DFT results

Within PBEsol+SOC, monoclinic Co2HfZr2S8 (No. 12) (using the Mn2HfZr2S8 cell parameters) is found to have a density of states within about 0.4 eV of the Fermi level of 0.616 states/eV per atom, a largest spin moment on one atom of 1.085 μB and a largest orbital moment on one atom, in size of 0.157 μB.
Within GGA-PBEsol, tetragonal AuInS2 (No. 115) is found to have a lowest optical phonon at the zone centre (negative if imaginary) of -32.09 cm⁻¹.
monoclinic NpSe3 (No. 11) was studied in HSE, where its calculated band gap equals 0.97 eV.
hexagonal GdCdGa (No. 189) was studied in r²SCAN, where its formation energy equals -0.57 eV per atom.